CuClI [C2/m, monoclinic], two-dimensional structure, 1 layer by TM → N(E) within ~0.2 eV of E_F 0.751 states/eV per atom
FeSb2 [I4/mcm, tetragonal] by HISS → N(E) within ~0.2 eV of E_F 0.342 states/eV per atom, spin polarization around the Fermi energy 18.62 %, maximum local spin moment 3.317 μB
CoNi5In2 [I4/mmm] by r2SCAN-L → N(E) within ~0.2 eV of E_F 0.880 states/eV per atom, spin polarization around the Fermi energy -68.96 %, maximum local spin moment 1.533 μB
HfZrTiTe6 [P3m1, trigonal] by optB88-vdW → N(E) within ~0.2 eV of E_F 0.359 states/eV per atom
Hg2Ge2Sb3As [C2] by N12 → N(E) within ~0.2 eV of E_F 0.072 states/eV per atom
ZrAu2Al [P63/mmc] by r²SCAN → N(E) within ~0.2 eV of E_F 0.497 states/eV per atom
W6RhNi [Pm-3, cubic] by r2SCAN+rVV10 → N(E) within ~0.2 eV of E_F 1.072 states/eV per atom
HfZr2Rh3, (001) film, about 15 Å thick (on the ordered crystal's own axes), with Ni for the outermost Rh by HSE06 → N(E) within ~0.2 eV of E_F 0.410 states/eV per atom